DFT results

Task: estimate the r2SCAN+rVV10 result for NaIn₄Br₅ (No. 63).
Answer: density 4.74 g/cm^3 and cohesive energy E_c 2.83 eV per atom

Q: What does DFT (r2SCAN) give for Li₆NBr₃ (No. 87)?
A: The density is 2.78 g/cm^3, the ΔE vs. competing phases is 28 meV atom⁻¹ and the cohesive energy E_c is 3.04 eV per atom.

When TlCl (CsCl type (B2), Pm-3m) is measured, the density is 7 g/cm³. When TlCl (Pm-3m) is measured, the cohesive energy is 2.6 eV per atom.
Task: estimate the r2SCAN+rVV10 result for TlCl (No. 63).
Answer: density 6.78 g/cm^3, ΔE vs. competing phases 14 meV atom⁻¹ and cohesive energy E_c 3.03 eV per atom

Task: estimate the DFT (r2SCAN) result for Ba3Au (Cmcm).
Answer: density 5.14 g/cm^3